Crystal, Symmetry, System, Functional, Remark, Result
P3̄m1 PtS₂ (0001)/P6₃mc CdS (101̄0) heterointerface, -, -, r2SCAN+rVV10 with HSE06 band edges, -, valence offset (film less substrate) 0.524 eV; conduction offset (film less substrate) -0.467 eV
Cs₂PuO₂Br₄, "C2/m, No. 12", -, r2SCAN+rVV10 shifted to the HSE06 gap, -, refractive index at 589 nm (at 47° from a) 1.87; refractive index at 589 nm (at 36° from c) 2.11; refractive index at 589 nm (along b) 2.15
Sr2NbN3, C2/c, "O on N's site, site 8f at 0.17 0.34 0.37", r2SCAN with HSE06 band edges, -, unpaired electrons (charge +1) 0.00; unpaired electrons (charge 0) 1; unpaired electrons (charge -1) 0.00
"amorphous Se-Sb-Ge (23 at.% Sb and 10 at.% Ge, balance Se)", -, -, r2SCAN+rVV10, a learned potential made the glass; this method failed its lab check; its conductivities tend to be low, Allen-Feldman thermal conductivity at 300 K 0.150 W/(m K); thermal diffusivity at 300 K 0.115 mm²/s
Cs3Nb2Cl9, P63/mmc, "(10-10) surface, ending in half a plane of CsCl over 2 Cl, CsNb, Cl, 2 Cl, Cl, CsNb, 2 Cl and CsCl", r2SCAN+rVV10, -, moment within spheres of topmost atoms (Nb) 0.55 μB
magnesium ruthenium boride (MgRuB), "Cmcm, No. 63", -, r2SCAN, -, volume 13 Å³ per atom
Mg2SeS, P-4m2, (201) surface, r2SCAN, -, surface energy 0.8 J/m²
intermetallic Mg₂IrPd, "P4/mmm, No. 123", -, r2SCAN, -, formation energy -0.5 eV per atom
silver indium fluoride (Ag₅InF₈), "C2/m, No. 12", -, r2SCAN + spin-orbit coupling, "The undoped crystal's own electrons and holes change the coefficient by 10 μV/K or more up to 10¹⁸ per cm³ at 600 K and up to 10²⁰ at 900 K, and the second set's often at heavier doping and lower temperature too. Those values, of which some even have their sign reversed, hang on the gap, and on giving electrons and holes the same relaxation time. r2SCAN usually makes a gap too narrow. HSE06 gives these bands a gap of 2.23 eV; The holes are so heavy that they may hop rather than move in bands, which the calculation assumes", undoped conductivity over relaxation time (600 K) 0.0056 ×10¹⁸ per Ω m s; undoped conductivity over relaxation time (900 K) 0.14 ×10¹⁸ per Ω m s
barium magnesium germanide (Ba₅Mg₁₈Ge₁₃), "P6̄2m, No. 189", -, r2SCAN, -, shear modulus 38 GPa; Young's modulus 91 GPa
lithium cobalt manganese oxide (Li₃CoMnO₅), "C2/m, No. 12", -, r2SCAN+U, -, energy above hull 18 meV/atom; density 4.39 g/cm³
Sr₂ZnSbP, "P2₁/m, No. 11", at 600 K, r2SCAN+rVV10, -, median free path (heat carriers) 9.3 nm; median speed (heat carriers) 1.9 km/s; median lifetime (heat carriers) 4.7 ps
CoNi5Ir6, Immm, -, r2SCAN, -, mean spins with what they induce (Co) 1.9 μB
Cs2MnP2O7, Pnma, -, r2SCAN+U, -, electron density of states mass 0.49 m_e; effective density of conduction states at 300 K 8.6e+18 per cm³; distance to the next conduction band of its spin 0.43 eV; hole density of states mass 24 m_e; effective density of valence states at 300 K 3e+21 per cm³; distance to the next valence band of its spin 0.00 eV
Fm3̄m Ar (100)/I4̄2m Cu₂WS₄ (001) heterointerface, -, -, r2SCAN+rVV10 with HSE06 band edges, -, valence offset (film less substrate) -4.66 eV; conduction offset (film less substrate) 3.45 eV
tantalum vanadium oxide (TaVO₄), "P2₁/c, No. 14", at 300 K, r2SCAN+U, -, lattice thermal conductivity (a) 9.4 W/(m K); lattice thermal conductivity (b) 11 W/(m K); lattice thermal conductivity (c) 15 W/(m K)